{"compound": "PtSiSb", "space_group": "Pbca", "method": "r2SCAN", "phonon free energy at 50 K [meV per atom]": 37, "phonon free energy at 100 K [meV per atom]": 33, "phonon free energy at 200 K [meV per atom]": 17, "phonon free energy at 298 K [meV per atom]": -10, "phonon free energy at 600 K [meV per atom]": -135, "phonon free energy at 1000 K [meV per atom]": -359}
{"compound": "Zr3Te", "space_group": "I-4", "method": "r2SCAN", "phonon free energy at 50 K [meV per atom]": 26, "phonon free energy at 100 K [meV per atom]": 22, "phonon free energy at 200 K [meV per atom]": 1, "phonon free energy at 298 K [meV per atom]": -31, "phonon free energy at 600 K [meV per atom]": -174, "phonon free energy at 1000 K [meV per atom]": -423}
{"compound": "orthorhombic perovskite NaFeF3", "method": "r²SCAN+U", "phonon free energy at 50 K [meV per atom]": 43, "phonon free energy at 100 K [meV per atom]": 41, "phonon free energy at 200 K [meV per atom]": 27, "phonon free energy at 298 K [meV per atom]": 4, "phonon free energy at 600 K [meV per atom]": -107, "phonon free energy at 1000 K [meV per atom]": -314}
{"compound": "ScAlCO", "space_group": "P63mc", "method": "r2SCAN", "phonon free energy at 50 K [meV per atom]": 79, "phonon free energy at 100 K [meV per atom]": 78, "phonon free energy at 200 K [meV per atom]": 73, "phonon free energy at 298 K [meV per atom]": 62, "phonon free energy at 600 K [meV per atom]": -5, "phonon free energy at 1000 K [meV per atom]": -149}
{"compound": "Ca3MgSn2", "space_group": "Ibam", "method": "r2SCAN", "phonon free energy at 50 K [meV per atom]": 24, "phonon free energy at 100 K [meV per atom]": 19, "phonon free energy at 200 K [meV per atom]": -4, "phonon free energy at 298 K [meV per atom]": -39, "phonon free energy at 600 K [meV per atom]": -189, "phonon free energy at 1000 K [meV per atom]": -447}
{"compound": "BaZnF4", "space_group": "Cmc21", "method": "r2SCAN", "phonon free energy at 50 K [meV per atom]": 40, "phonon free energy at 100 K [meV per atom]": 36, "phonon free energy at 200 K [meV per atom]": 20, "phonon free energy at 298 K [meV per atom]": -6, "phonon free energy at 600 K [meV per atom]": -127, "phonon free energy at 1000 K [meV per atom]": -346}
{"compound": "n = 3 Ruddlesden–Popper Sr4Ti3O10", "method": "r2SCAN", "phonon free energy at 50 K [meV per atom]": 58, "phonon free energy at 100 K [meV per atom]": 56, "phonon free energy at 200 K [meV per atom]": 45, "phonon free energy at 298 K [meV per atom]": 26, "phonon free energy at 600 K [meV per atom]": -71, "phonon free energy at 1000 K [meV per atom]": -255}
{"compound": "Heusler Ni2TiIn", "method": "r2SCAN", "phonon free energy at 50 K [meV per atom]": 29, "phonon free energy at 100 K [meV per atom]": 25, "phonon free energy at 200 K [meV per atom]": 5, "phonon free energy at 298 K [meV per atom]": -25, "phonon free energy at 600 K [meV per atom]": -163, "phonon free energy at 1000 K [meV per atom]": -404}